First-principles data

With r2SCAN+U, we obtain for MnInTeO6 (space group Pc) an unsigned on-site spin magnetic moment (Mn, w/ SOC) of 3.37 Bohr magnetons.
With r2SCAN+rVV10, we obtain for C4H5ON2Br (space group P-1) a C44 of 2.8 GPa, a C55 of 10.0 GPa, a C66 of 8.1 GPa, a C14 of -0.6 GPa, a C15 of 7.9 GPa and a C16 of -2.9 GPa.
With r2SCAN+U, we obtain for FeLu4O10Sb (space group Pm) a maximum magnetic moment on an individual atom of 3.87 Bohr magnetons, a magnetization of 0.00 T and an energy change from FM to the most stable non-FM ordering of -129 meV per magnetic atom.
With r2SCAN, we obtain for HP2-SiS2 (space group P21/c) (at 300 K) a cubic anharmonic force as a percentage of the harmonic force at classical thermal displacements of 14, a percentage contribution of four-phonon processes to the scattering of heat-carrying phonons of 10 and a percentage of κ_lat carried by phonon coherences of 7.